compound & space group & case & theory & remark & result \\
\hline
RbPbAsO4 & Pnma & - & G0W0@r²SCAN (with r²SCAN's spin-orbit coupling added) & - & calculated direct bandgap E$_{g}$,dir (G0W0 with SOC) 5.66 eV; calculated direct QP gap minus fundamental QP gap (G_0W_0, SOC included) 0.00 eV \\
hexagonal SrAuBi & No. 186 & - & r²SCAN+rVV10 & - & ratio of bulk to shear moduli (K/G) 1.81; speed of longitudinal sound waves 2.93 km s⁻¹; transverse elastic wave velocity v$_{t}$ 1.66 km s⁻¹; Debye-averaged speed of sound 1.84 km s⁻¹; Debye characteristic temperature 178 K; glass limit of κ$_{lat}$ 0.37 W/mK \\
tetragonal CaAcMo$_{2}$O$_{8}$ & No. 82 & - & DFT-HSE06 & - & calculated E$_{g}$^dir 1.46 eV \\
triclinic FeVO$_{4}$·H$_{2}$O & No. 2 & - & r²SCAN+U & - & per-atom electron population of the occupied Fe(3d) states 5.6; band center ε_3d − E$_{VBM}$ of occupied Fe states -5.57 eV; per-atom electron population of the occupied V(3d) states 2.9; band center ε_3d − E$_{VBM}$ of occupied V states -3.09 eV; per-atom electron population of the occupied O(2p) states 4.9; band center ε_2p − E$_{VBM}$ of occupied O states -2.52 eV \\
trigonal TlSrScBr$_{6}$ & No. 163 & - & r²SCAN+rVV10 & - & energy above the ground-state hull 50 meV per atom; crystal binding energy relative to isolated atoms 3.78 eV per atom; density 4.25 g/cm3; ΔE$_{f}$ with SOC -1.828 eV per atom \\
Bi2OS2 & Cmc21 & electrons & r²SCAN + spin-orbit coupling & The undoped crystal's own electrons and holes change the coefficient by 10 μV/K or more up to 10¹⁸ per cm³ at 900 K, and the second set's often at heavier doping and lower temperature too. Those values hang on the gap, and on giving electrons and holes the same relaxation time. r2SCAN usually makes a gap too narrow. HSE06 gives these bands a gap of 1.29 eV & S (300 K, doping 1e+18 cm⁻³) -368 μV K⁻¹; S (300 K, doping 1e+19 cm⁻³) -183 μV K⁻¹; S (300 K, doping 1e+20 cm⁻³) -56 μV K⁻¹; S (300 K, doping 1e+21 cm⁻³) -43 μV K⁻¹ \\
monoclinic Bi$_{2}$TeO$_{6}$ & No. 14 & temperature: 300 K & DFT-r2SCAN & - & median heat-carrier speed in the least thermally conductive direction 1.1 km s⁻¹; median lifetime of heat-carrying phonons along the direction of lowest thermal conductivity 14 ps \\
cubic Pt$_{6}$Cu$_{2}$B & No. 225 & - & DFT-r2SCAN & - & NN Pt–B separation 2.06 Å; NN Pt–Cu separation 2.82 Å \\
hexagonal Zr$_{6}$FeZn$_{2}$ (0001) surface & No. 189 & Zr$_{3}$Zn$_{2}$-terminated, with Zr$_{3}$Fe beneath & DFT-r2SCAN & - & vacuum work function 3.33 eV \\
hexagonal CdS & No. 186 & F-on-S substitution, on the 2a site, fractional coordinates 0, 0, 0.13 & r²SCAN+rVV10 with HSE06 band edges & further charges may be stable & (-/+) thermodynamic transition level above the valence band edge 2.01 eV; (-/+) thermodynamic transition level below the conduction band edge 0.16 eV \\
rhombohedral MgCd$_{4}$Te$_{5}$ (11$\bar{2}$0) surface & No. 160 & film thickness 4.6 Å & DFT-r2SCAN & - & conduction band minimum below the vacuum level 3.18 eV \\
monoclinic Ba$_{8}$Se$_{3}$S$_{4}$ & No. 12 & - & r²SCAN+rVV10 & - & Ba 5d partial density of states at the Fermi level per eV per Ba atom 0.52; Se 4p partial density of states at the Fermi level per eV per Se atom 0.021; S 3p partial density of states at the Fermi level per eV per S atom 0.023 \\
tetragonal CuZn$_{2}$GaTe$_{4}$ & No. 121 & - & HSE06 + spin-orbit coupling & - & intrinsic thermopower at 900 K -174 μV K⁻¹ \\
hexagonal CrN$_{2}$ & No. 187 & - & vdW-DF & - & Voigt–Reuss–Hill shear modulus 220.2 GPa; VRH Young's modulus 531.8 GPa; c$_{11}$ 485.0 GPa; c$_{12}$ 153.1 GPa; c$_{13}$ 128.7 GPa \\
hexagonal ScAgGe & No. 189 & - & DFT-r2SCAN & - & per-atom electron population of the occupied Sc(3d) states 1.8; normalized first moment of the occupied Sc 3d projected density of states about E$_{F}$ -2.20 eV; per-atom electron population of the occupied Ag(4d) states 9.7; normalized first moment of the occupied Ag 4d projected density of states about E$_{F}$ -5.64 eV; per-atom electron population of the occupied Ge(4s) states 1.5; normalized first moment of the occupied Ge 4s projected density of states about E$_{F}$ -9.16 eV \\
hexagonal Zr$_{4}$C$_{2}$PSe & No. 187 & - & DFT-r2SCAN & - & electronic DOS in a window of about ±0.2 eV centered on the Fermi energy 0.358 states/eV per atom; Voigt–Reuss–Hill shear modulus 119.1 GPa; VRH Young's modulus 289.3 GPa; c$_{11}$ 302.9 GPa; c$_{12}$ 87.78 GPa; c$_{13}$ 101.4 GPa \\